Calculated properties

r2SCAN with spin–orbit coupling gives electrons in Y4Hf3O12 [P-1] a Seebeck coefficient at 300 K (doping 1e+18 per cm³) of -616 μV/K, a Seebeck coefficient at 300 K (doping 1e+19 per cm³) of -419 μV/K, a Seebeck coefficient at 300 K (doping 1e+20 per cm³) of -236 μV/K and a Seebeck coefficient at 300 K (doping 1e+21 per cm³) of -82 μV/K.

r2SCAN with spin–orbit coupling predicts that electrons in Sm2O2Se [P-3m1] has a Seebeck coefficient at 300 K (doping 1e+18 per cm³) of -490 μV/K, a Seebeck coefficient at 300 K (doping 1e+19 per cm³) of -295 μV/K, a Seebeck coefficient at 300 K (doping 1e+20 per cm³) of -121 μV/K and a Seebeck coefficient at 300 K (doping 1e+21 per cm³) of -31 μV/K.